Q: What does SevenNet-l3i5 (machine-learned potential) give for Cr1 Mo1 N2 [Cc, #9]?
A: The conventional cell volume (32 atoms) is 294.8 Å³ and the volume per atom is 9.214 Å³.

Q: What does r2SCAN give for Br1 F2 Fr1 [R-3m, #166]?
A: The conventional cell volume (hexagonal axes, 12 atoms) is 394.4 Å³.

Q: What does r²SCAN+D3(BJ) give for orthorhombic SiSe2 [Ibam, #72]?
A: The conventional cell volume is 335.6 Å³ and the number of atoms in the cell is 12.

Task: estimate the r2SCAN result for Cu2 Se4 Sn1 Zn1 [I-42m, #121].
Answer: conventional cell volume 369.8 Å³ and number of formula units Z 2

Task: estimate the PBEsol result for Al4 Ca2 Pd3 Pt3 [Cmmm, #65].
Answer: conventional cell volume 418.1 Å³, number of atoms in the cell 24 and volume per atom 17.42 Å³

Q: What does PBEsol give for Sn3GeTe4 [R3m]?
A: The conventional cell volume (hexagonal axes) is 727.6 Å³ and the number of atoms in the cell is 24.

Q: What does HSE06 give for Cs3TaO2(O2)2 [Fmm2]?
A: The conventional cell volume is 894.0 Å³ and the number of atoms in the cell is 40.

Q: What does HSE06 give for WP2 [Immm]?
A: The conventional cell volume (12 atoms) is 176.8 Å³ and the volume per atom is 14.73 Å³.

Q: What does optB88-vdW give for β-Zr [Im-3m]?
A: The conventional cell volume (2 atoms) is 45.26 Å³.

Task: estimate the r²SCAN+rVV10 result for O5 Ru2 [C2221, #20].
Answer: conventional cell volume (Z = 4) 292.0 Å³ and volume per atom 10.43 Å³

Task: estimate the optB86b-vdW result for Mg2Hg3S5 [R-3m].
Answer: conventional cell volume (hexagonal axes) 594.0 Å³, number of atoms in the cell 30 and volume per atom 19.80 Å³

Task: estimate the B3LYP result for B1 O3 Rh1 [R-3c, #167].
Answer: conventional cell volume (hexagonal axes, 30 atoms) 276.3 Å³ and volume per atom 9.210 Å³

Task: estimate the PBE result for O4 Ti1 W1 [Pmn21, #31].
Answer: conventional cell volume (12 atoms) 132.5 Å³

Task: estimate the PET-OMAD-S+D3(BJ) (machine-learned potential) result for Ga4SbAs2P [P-42m].
Answer: conventional cell volume 181.1 Å³, number of atoms in the cell 8 and volume per atom 22.64 Å³

Q: What does PET-OMat-S (machine-learned potential) give for Fe1 Ni4 S8 [R-3m, #166]?
A: The conventional cell volume (hexagonal axes) is 635.2 Å³ and the number of formula units Z is 3.

Q: What does r²SCAN-L give for Au2 Hf1 In1 [P4/mmm, #123]?
A: The conventional cell volume (Z = 1) is 79.98 Å³.

Q: What does r²SCAN+rVV10 give for LuVBi2 [P-3m1]?
A: The conventional cell volume is 2040 Å³, the number of atoms in the cell is 76 and the volume per atom is 26.84 Å³.

Task: estimate the PBEsol result for Au2 Ni6 Pb5 Sn7 [Pm, #6].
Answer: conventional cell volume (20 atoms) 412.4 Å³

Task: estimate the PBE result for Bi1 S4 Sb1 Sn1 [I-4m2, #119].
Answer: conventional cell volume (14 atoms) 362.4 Å³ and volume per atom 25.89 Å³

Q: What does PBEsol give for Si1 Sn1 [Imm2, #44]?
A: The conventional cell volume is 226.2 Å³ and the number of atoms in the cell is 8.

Q: What does PBEsol give for Pb3 S1 Te4 Zn2 [R3m, #160]?
A: The conventional cell volume (hexagonal axes) is 830.1 Å³, the number of atoms in the cell is 30 and the volume per atom is 27.67 Å³.

Q: What does r2SCAN give for Ga3 Ir1 La3 Si2 [P-62m, #189]?
A: The conventional cell volume is 197.9 Å³ and the number of atoms in the cell is 9.

Q: What does r2SCAN give for Dy1 N1 S2 Zr1 [C2/m, #12]?
A: The conventional cell volume is 1172 Å³ and the number of formula units Z is 12.

Q: What does r2SCAN give for Ho3MgBi5 [P63/mcm]?
A: The conventional cell volume is 499.7 Å³ and the number of formula units Z is 2.

Task: estimate the r2SCAN result for Li1 Mn2 N2 [I4/mmm, #139].
Answer: conventional cell volume (Z = 2) 104.7 Å³

Task: estimate the PBEsol result for Ga7PAs4Sb2 [R3m].
Answer: conventional cell volume (hexagonal axes) 1005 Å³ and number of formula units Z 3

Q: What does HSE06 give for Mg1 S4 Sb2 [Pnma, #62]?
A: The conventional cell volume is 655.2 Å³, the number of formula units Z is 4 and the volume per atom is 23.40 Å³.

Task: estimate the PBEsol result for HfZrTiN3 [Imm2].
Answer: conventional cell volume (12 atoms) 130.8 Å³

Q: What does r²SCAN+U give for Ca1 O4 Sr1 V1 [P4/nmm, #129]?
A: The conventional cell volume is 178.5 Å³ and the number of atoms in the cell is 14.

Q: What does MACE-MPA-0 (machine-learned potential) give for B2 C3 Cd6 O3 [Pmm2, #25]?
A: The conventional cell volume is 209.3 Å³ and the number of formula units Z is 1.

Q: What does PBE+U give for tetragonal Mn2Sb?
A: The conventional cell volume (Z = 2) is 132.8 Å³.

Task: estimate the HSE06 result for Cd1 O3 Sr2 [C2/c, #15].
Answer: conventional cell volume 375.4 Å³, number of formula units Z 4 and volume per atom 15.64 Å³